Calculated properties

Formula & Symmetry & Case & Theory & Result & experimental value \\
\hline
Ba3Pd4Sn2 & C2/m & - & r2SCAN & energy above the ground-state hull 46 meV/atom; E_coh per atom 3.95 eV atom⁻¹; density of states at the Fermi level 0.62 per eV per atom; γ_band 13.23 mJ/(mol K²); mass density 7.26 g/cm3; heat of formation with spin-orbit effects included -0.720 eV atom⁻¹ & - \\
CoNaO4P & P21/c & - & r2SCAN+U & vibrational entropy at 50 K 12.6 J/(mol K); vibrational entropy at 100 K 40.6 J/(mol K); vibrational entropy at 200 K 94.5 J/(mol K); vibrational entropy at 298 K 138.6 J/(mol K); vibrational entropy at 600 K 235.9 J/(mol K); vibrational entropy at 1000 K 317.8 J/(mol K) & - \\
As3MgPd4Sr2 & P-4m2 & - & r2SCAN & energy above the ground-state hull 72 meV/atom; E_coh per atom 3.87 eV atom⁻¹; density of states at the Fermi level 0.47 per eV per atom; γ_band 11.0 mJ/(mol K²); mass density 7.05 g/cm3 & - \\
Ag2BaS2 & I4/mmm & - & r2SCAN & vibrational entropy at 50 K 45.0 J/(mol K); vibrational entropy at 100 K 100.0 J/(mol K); vibrational entropy at 200 K 174.5 J/(mol K); vibrational entropy at 298 K 222.0 J/(mol K); vibrational entropy at 600 K 307.5 J/(mol K); vibrational entropy at 1000 K 370.5 J/(mol K) & - \\
CoHfNiTa & Amm2 & - & PBEsol+DMFT & electronic specific-heat coefficient γ 5.456 mJ/(mol K²) & - \\
B2Fe & - & (10-10) film, about 10 Å thick & PBEsol+DMFT & electronic specific-heat coefficient γ 4.923 mJ/(mol K²) & - \\
Heusler NbCo2Al & Fm-3m & +1.6% biaxial strain in the (001) plane, other dimensions held & PBEsol+DMFT & electronic specific-heat coefficient γ 30.076 mJ/(mol K²) & - \\
AuPSn3 & P21/m & - & r2SCAN+rVV10 & energy above the ground-state hull 92 meV/atom; E_coh per atom 3.55 eV atom⁻¹; density of states at the Fermi level 0.29 per eV per atom; γ_band 3.35 mJ/(mol K²); mass density 7.77 g/cm3; heat of formation with spin-orbit effects included 0.003 eV atom⁻¹ & - \\
AlBNP & Pmc21 & - & PET-OMAD-S (machine-learned potential) & lowest ω_opt(Γ) (< 0 if imaginary) 164.6 cm^-1; isotropically averaged linear thermal expansion coefficient (TEC) at 300 K 4.245 ppm/°C; macroscopic Grüneisen parameter at 300 K 0.864; isobaric heat capacity C_p at T = 300 K 65.56 J/(mol K); S at 298.15 K 50.24 J/(mol K) & - \\
LuRh4B4 & I41/acd & - & r2SCAN & energy above the ground-state hull 26 meV/atom; E_coh per atom 6.26 eV atom⁻¹; density of states at the Fermi level 0.52 per eV per atom; γ_band 11.07 mJ/(mol K²); mass density 10.15 g/cm3 & LuRh4B4 (CeCo4B4 type, P42/nmc): Sommerfeld coefficient 26.01 mJ/(mol K²) (heat capacity) \\
Co2La3O12SrTi2 & C222 & - & r2SCAN+U & energy above the ground-state hull 44 meV/atom; density of states at the Fermi level 0.25 per eV per atom; γ_band 11.8 mJ/(mol K²); mass density 6.27 g/cm3 & - \\
CrLaO6Sb & Cc & - & r2SCAN+U & vibrational entropy at 50 K 14.4 J/(mol K); vibrational entropy at 100 K 45.9 J/(mol K); vibrational entropy at 200 K 113.4 J/(mol K); vibrational entropy at 298 K 173.7 J/(mol K); vibrational entropy at 600 K 306.9 J/(mol K); vibrational entropy at 1000 K 415.8 J/(mol K) & - \\
B2W & R-3m & - & r2SCAN & S at 298.15 K 41.61 J/(mol K) & - \\
Br6CeLi2 & P-31m & - & r2SCAN+rVV10 & vibrational entropy at 50 K 71.1 J/(mol K); vibrational entropy at 100 K 166.5 J/(mol K); vibrational entropy at 200 K 297.9 J/(mol K); vibrational entropy at 298 K 381.6 J/(mol K); vibrational entropy at 600 K 535.5 J/(mol K); vibrational entropy at 1000 K 649.8 J/(mol K) & - \\
CNTi2 & R-3m & - & r2SCAN, harmonic & upper-to-lower edge frequency ratio of the lowest phonon band gap (r2SCAN, 1 if no gap) 1.1; zero-point energy E_ZP from r2SCAN phonons 78.6 meV/atom; entropy of lattice vibrations at 298 K at the r2SCAN level 54.8 J/(mol K) & - \\
Sc9Se2 & Cmc21 & - & r2SCAN & energy above the ground-state hull 45 meV/atom; E_coh per atom 4.38 eV atom⁻¹; density of states at the Fermi level 0.70 per eV per atom; γ_band 18.3 mJ/(mol K²); mass density 3.83 g/cm3 & - \\